## MoPt2Se2S3Te (space group P1, triclinic)
r²SCAN+rVV10 results
unit cell volume (9 atoms): 196.7 Å³
volume per atom: 21.86 Å³

## Th2Se5 (space group Pbcn, orthorhombic)
optB88-vdW results
unit cell volume: 696.6 Å³
number of atoms in the cell: 28

## CaMnAsBr (space group Pmm2, orthorhombic)
PBEsol results
remark: not the ground state
unit cell volume (Z = 1): 93.96 Å³

## Li2S (space group Fm-3m, cubic)
PET-OMat-S (machine-learned potential) results
unit cell volume: 184.9 Å³
number of formula units Z: 4

## ordered MgS0.5Te0.5 (space group R3m, rhombohedral)
r2SCAN results
unit cell volume (hexagonal axes): 334.3 Å³
number of atoms in the cell: 12

## CsSnBr3 (space group R-3m, rhombohedral)
MACE-MPA-0 (machine-learned potential) results
unit cell volume (hexagonal axes): 611.4 Å³
number of formula units Z: 3
volume per atom: 40.76 Å³

## Zr2OsPt (space group Amm2)
r2SCAN results
unit cell volume: 148.8 Å³
number of formula units Z: 2

## TaRh2Zn (space group P4/mmm, tetragonal)
HSE06 results
unit cell volume: 58.59 Å³
number of atoms in the cell: 4
volume per atom: 14.65 Å³

## BaPdH3 (space group Pm-3m, cubic)
r2SCAN results
unit cell volume (Z = 1): 62.70 Å³

## Ba2Ag2NiO2Se2 (space group I4/mmm, tetragonal)
r2SCAN results
unit cell volume: 356.9 Å³
number of atoms in the cell: 18

## Cs2S2O5 (space group P1, triclinic)
r2SCAN results
unit cell volume (9 atoms): 210.6 Å³

## Sr2CaO3 (space group P-3m1, trigonal)
PBEsol results
unit cell volume (6 atoms): 94.77 Å³